## Ta2Nb5Sn (I4/mmm)
r²SCAN results
wavelength (dip in reflectance): 400 nm
reflectance (dip in reflectance): 47 %

## Hf₆Zr₂N (Fm3̄m, #225), Mo(Hf), substituted fraction x = 1/24
r2SCAN+SOC results
density of states within about 0.4 eV of the Fermi level: 1.013 states/eV per atom

## ZrNbCu (P4/nmm)
r²SCAN results
root-mean-square Fermi velocity: 4.58 10⁵ m/s
plasma frequency along a: 5.71 eV
plasma frequency along b: 5.71 eV
plasma frequency along c: 3.52 eV

## CeMgCl6 (C2/m)
HSE06 results
theoretical least direct gap: 2.80 eV
theoretical band gap with spin-orbit coupling: 2.69 eV